Simulation summary

r2SCAN meta-GGA predicts that Sc4AgAu2Ga (R-3m) has a bulk modulus B<sub>0</sub> of 101 GPa.

r2SCAN meta-GGA gives Gd1 Ge1 O1 (C2/m) a bulk modulus B<sub>0</sub> of 103 GPa.

r2SCAN meta-GGA predicts that Ge3 Pd1 Y3 (C2/m) has a bulk modulus B<sub>0</sub> of 93 GPa.

GGA-PBEsol gives Ru4CoAl5 (P4/mmm) a bulk modulus B<sub>0</sub> of 213 GPa.